r2SCAN with HSE06 band edges gives interstitial Te in SrGeTeO6 (space group P312) (remark: further charges may be stable) a (+4/+3) level relative to the valence band maximum of 2.02 eV, a (+4/+3) level's depth below the conduction band minimum of 3.11 eV, a (+3/+2) level relative to the valence band maximum of 2.24 eV, a (+3/+2) level's depth below the conduction band minimum of 2.89 eV, a (+2/+1) level relative to the valence band maximum of 3.08 eV and a (+2/+1) level's depth below the conduction band minimum of 2.05 eV.
r2SCAN with HSE06 band edges gives Bi vacancy in Ba2LaBiO6 (space group C2/m) a (+3/+2) level relative to the valence band maximum of 0.87 eV, a (+3/+2) level's depth below the conduction band minimum of 2.63 eV, a (-1/-3) level relative to the valence band maximum of 2.35 eV, a (-1/-3) level's depth below the conduction band minimum of 1.15 eV, a (-3/-5) level relative to the valence band maximum of 2.51 eV and a (-3/-5) level's depth below the conduction band minimum of 0.99 eV.
HSE06 predicts that C at the N position adjacent to Li at the Al position in aluminium nitride (remark: C_N–Li_Al(+4) can rearrange into a lower defect; C_N–Li_Al(+4) may not be converged; C_N–Li_Al(+3) can rearrange into a lower defect; C_N–Li_Al can rearrange into a lower defect) has a (+4/+3) level relative to the valence band maximum of 0.79 eV and a (+4/+3) level's depth below the conduction band minimum of 4.81 eV.
DD-RSH-CAM gives Sn at the Ga position in Sr$_3$Ga$_3$SbSi$_2$O$_{14}$ (space group P321) a (+1/-1) level relative to the valence band maximum of 6.31 eV and a (+1/-1) level's depth below the conduction band minimum of 1.28 eV.
HSE06 gives C at the Si position adjacent to N at the O position in low quartz (silicon dioxide) a (0/-1) level relative to the valence band maximum of 3.96 eV and a (0/-1) level's depth below the conduction band minimum of 3.83 eV.
r²SCAN gives Cu at the Zn position adjacent to In at the Zn position in zinc(II) oxide a (+1/0) level relative to the valence band maximum of 1.17 eV.
DD-RSH-CAM gives an O vacancy in Sr$_4$O(SeO$_3$)Se$_2$ (space group Pm) (at (0.88, 0, 0.59), Wyckoff 1a) (remark: further charges may be stable) a (+2/+1) level relative to the valence band maximum of 0.22 eV, a (+2/+1) level's depth below the conduction band minimum of 3.97 eV, a (+1/0) level relative to the valence band maximum of 0.86 eV, a (+1/0) level's depth below the conduction band minimum of 3.34 eV, a (0/-4) level relative to the valence band maximum of 2.93 eV and a (0/-4) level's depth below the conduction band minimum of 1.26 eV.
r2SCAN with HSE06 band edges gives Li at the Ca position in double perovskite calcium magnesium tungstate a (0/-1) level relative to the valence band maximum of 1.28 eV and a (0/-1) level's depth below the conduction band minimum of 3.57 eV.